DFT results

PH₄Br (P4/nmm), free-standing 2D crystal, 2 layers thick by HSE06+D3 -> energy of cleavage 0.78 J/m²
AgC₁₂N₂H₈Cl (C2) by r2SCAN+rVV10 shifted to the HSE06 gap -> n(589 nm) at 44° from c 1.64, b-axis refractive index at 589 nm 2.10, n (λ = 589 nm, E at 25° to a) 2.34